First-principles data

[HSE06] AgCrTe₄ (#10): calculated band gap = 0.00 eV
[r2SCAN+rVV10] CsPHS₃ (#8): mean atoms-in-molecules (AIM) charge on Cs = 0.84 e, mean atoms-in-molecules (AIM) charge on P = 1.41 e, mean atoms-in-molecules (AIM) charge on H = 0.19 e, mean atoms-in-molecules (AIM) charge on S = -0.81 e
[r²SCAN] beta-gallium sesquioxide, complex of a substitutional Hf impurity at the Ga site and a substitutional C impurity at the O site (remark: the host may rearrange around C_O–Hf_Ga(+2)): ε(+2/+1) − Ev = 1.09 eV
[r²SCAN] USiSe (I4/mmm): abs(m_spin) on U (SOC) = 1.80 Bohr magnetons, net spin magnetic moment including spin–orbit interaction = 1.89 μB per formula unit
[r²SCAN] LaTaNbRu₂ (#119): absolute value of eQV_zz/h at the tantalum nucleus = 2050 MHz, highest Ta NQR frequency = 439 MHz, electric field gradient Vzz at Nb = 10.5 ×10²¹ V/m², ηQ(Nb) = 0.00, absolute value of eQV_zz/h at the niobium nucleus = 81.3 MHz, highest Nb NQR frequency = 13.5 MHz
[r2SCAN+D3(BJ)-ATM+SOC] Hf2ZrSnS8 (C2/m), sheet, 2 layers: cleavage energy Ecl = 0.26 J/m^2
[r2SCAN+SOC] Sn₅SeS₄ (#12) (remark: The undoped crystal's own electrons and holes change the coefficient by 10 μV/K or more up to 10¹⁹ per cm³ at 300 K, up to 10²⁰ at 600 K and up to 10²⁰ at 900 K, and the second set's often at heavier doping and lower temperature too. Those values, of which some even have their sign reversed, hang on the gap, and on giving electrons and holes the same relaxation time. r2SCAN usually makes a gap too narrow. HSE06 gives these bands a gap of 0.13 eV): intrinsic S at room temperature = -52 uV/K, intrinsic S at 600 K = -34 uV/K, intrinsic S at 900 K = -18 uV/K
[r²SCAN] Ba₂YPaO₆ (#12): elastic shear modulus = 54.7 GPa, Young modulus = 143 GPa, Poisson's ratio ν = 0.31, mass per unit volume = 6.85 g/cm^3, bulk modulus B = 124 GPa, A^U = 0.17
[r2SCAN shifted to the HSE06 gap] Mg₅SnO₄(BO₃)₂ (#12): refractive index at 589 nm for light polarized along b = 1.71, n(589 nm, E ⊥ ab) = 1.72, n (E ∥ a, λ = 589 nm) = 1.73
[rVV10] nickel phosphorus triselenide (NiPSe₃) (#12), +3.6% biaxial strain parallel to (001), zero out-of-plane strain (remark: not the ground state): lowest zone-center optical phonon frequency (negative if imaginary) = 64.54 cm-1
[r²SCAN] CsNH2SO3 (P21/c): first moment of the normalized cesium partial phonon density of states = 58 cm-1, first moment of the normalized nitrogen partial phonon density of states = 605 cm-1, first moment of the normalized hydrogen partial phonon density of states = 1730 cm-1, first moment of the normalized sulfur partial phonon density of states = 654 cm-1, first moment of the normalized oxygen partial phonon density of states = 478 cm-1
[the Bethe-Salpeter equation (on r2SCAN's bands)] Rb₂MgI₄ (#11): BSE binding energy of the lowest singlet exciton = 0.569 eV, energy offset ΔE of the lowest optically bright exciton from the lowest singlet state = 0.000 meV, splitting between the lowest singlet and the first non-dark singlet = 0.000 meV, total oscillator strength per unit volume of the lowest-energy bright exciton = 1.44 per nm³, polarization-maximized oscillator strength of the lowest bright excitonic transition = 4.3 per nm³, singlet–triplet exchange splitting of the lowest exciton = 163.8 meV